Calculated properties

According to DFT (PBEsol), Ti$_3$Cu in P4/mmm, no. 123 has a density of states N(E) averaged over approximately E$_F$ ± 0.4 eV of 0.999 states/eV per atom.
At the r2SCAN+rVV10 level, the neutral N interstitial in Ti$_2$Ni in I4/mcm, no. 140 (24-atom host supercell) shows a density of states N(E) averaged over approximately E$_F$ ± 0.4 eV of 1.218 states/eV per atom.
According to r2SCAN+SOC, Ti$_3$Ir$_2$NiAl$_3$ in P$\bar{6}$2m, no. 189 has a density of states N(E) averaged over approximately E$_F$ ± 0.4 eV of 0.378 states/eV per atom.
According to hybrid DFT (HSE06), Ti3GaO in Cmcm has a density of states N(E) averaged over approximately E$_F$ ± 0.4 eV of 0.467 states/eV per atom.
According to AM05, Sr3In2O5Te in P4/mmm has a density of states N(E) averaged over approximately E$_F$ ± 0.4 eV of 0.074 states/eV per atom.
At the WC level, Ti6AgAu in Pm-3 (1 + 1 superlattice) shows a density of states N(E) averaged over approximately E$_F$ ± 0.4 eV of 1.210 states/eV per atom.
At the DFT (PBEsol) level, Sb replacing In (site 1 of 2) in In$_3$Ga$_2$Te$_5$ in C2/m, no. 12 (16.7% Sb-doped) shows a density of states N(E) averaged over approximately E$_F$ ± 0.4 eV of 0.413 states/eV per atom.
According to DFT (PBEsol), a neutral Ni-on-Rh antisite (site 1 of 3) in Rh5Ni2 in I4/mmm (35-atom cell) has a density of states N(E) averaged over approximately E$_F$ ± 0.4 eV of 1.595 states/eV per atom, a spin polarisation of the electronic states near the Fermi level of -8.84 %, a cell spin magnetic moment of 4.901 Bohr magnetons and a maximum local spin moment of 0.434 Bohr magnetons.
At the DFT (r2SCAN) level, Si replacing Ga in GaAl$_2$C in P6$_3$/mmc, no. 194 (25% Si-doped) shows a density of states N(E) averaged over approximately E$_F$ ± 0.4 eV of 0.191 states/eV per atom.
At the hybrid DFT (HSE06) level, Y$_2$PdAu$_3$Ga$_4$ in P$\bar{4}$m2, no. 115 shows a density of states N(E) averaged over approximately E$_F$ ± 0.4 eV of 0.384 states/eV per atom.
At the LDA+U level, Sr$_2$MoWO$_6$ in P$\bar{1}$, no. 2 shows a density of states N(E) averaged over approximately E$_F$ ± 0.4 eV of 0.353 states/eV per atom.
At the DFT (PBEsol) level, Re replacing Al (site 2 of 3) in WAl$_5$ in P6$_3$22, no. 182 (10% Re-doped) shows a density of states N(E) averaged over approximately E$_F$ ± 0.4 eV of 0.369 states/eV per atom.
According to r2SCAN+SOC, TaNbB$_4$ in Cmmm, no. 65 has a density of states N(E) averaged over approximately E$_F$ ± 0.4 eV of 0.304 states/eV per atom and a total energy with respect to the P6/mmm-ordered phase of 0.167 meV atom⁻¹.
At the TASK level, CaTi2O4 in Cmcm shows a density of states N(E) averaged over approximately E$_F$ ± 0.4 eV of 0.397 states/eV per atom.
At the vdW-DF2 level, a neutral native Sc interstitial in Sc$_5$In$_2$Al in I4/mmm, no. 139 (32-atom host supercell) shows a density of states N(E) averaged over approximately E$_F$ ± 0.4 eV of 1.173 states/eV per atom.
At the MS-B86bl level, Al substituting for B in YRh4B4 in P42/nmc (1 in 16) shows a density of states N(E) averaged over approximately E$_F$ ± 0.4 eV of 0.390 states/eV per atom.
According to rVV10, Hf$_3$TiSe$_8$ in P$\bar{3}$m1, no. 164 has a density of states N(E) averaged over approximately E$_F$ ± 0.4 eV of 0.209 states/eV per atom.
According to DFT (PBEsol), Li replacing Zn (next to 4 Co and 8 Zn) in MnCoZn$_2$ in P4mm, no. 99 (1 of 16 replaced) (remark: doubtful: it relaxed to a cell whose proportions differ from the given one's by over 8%) has a density of states N(E) averaged over approximately E$_F$ ± 0.4 eV of 0.583 states/eV per atom, a spin polarisation of the electronic states near the Fermi level of 0.85 %, a cell spin magnetic moment of 0.105 Bohr magnetons and a maximum local spin moment of 1.898 Bohr magnetons.
According to OFR2, Au$_4$In$_7$Pd in P$\bar{4}$3m, no. 215 has a density of states N(E) averaged over approximately E$_F$ ± 0.4 eV of 0.408 states/eV per atom.
According to DFT (r2SCAN), AgNiPtO4 in Imma has a density of states N(E) averaged over approximately E$_F$ ± 0.4 eV of 0.223 states/eV per atom, a spin polarisation of the electronic states near the Fermi level of 64.13 % and a maximum local spin moment of 1.050 Bohr magnetons.
According to DFT (PBEsol), a neutral Te vacancy (5-fold site) in CaLa6Te8 in I4/mmm (30-atom cell) has a density of states N(E) averaged over approximately E$_F$ ± 0.4 eV of 0.562 states/eV per atom.
According to M11-L, Re$_3$WTe$_2$S$_2$Se$_4$ in Pm, no. 6 has a density of states N(E) averaged over approximately E$_F$ ± 0.4 eV of 0.245 states/eV per atom.
According to DFT (LDA), CuHgAl$_4$ in P4/mmm, no. 123 has a density of states N(E) averaged over approximately E$_F$ ± 0.4 eV of 0.302 states/eV per atom.
At the DFT (PBEsol) level, C replacing N (next to 6 Hf) in Hf$_2$ZrTiN$_4$ in P3m1, no. 156 (1 of 16 replaced) shows a density of states N(E) averaged over approximately E$_F$ ± 0.4 eV of 0.276 states/eV per atom.